{"compound": "InBiNb2O8", "space_group": "I-4", "method": "PBEsol", "E_f [eV atom⁻¹]": -2.23}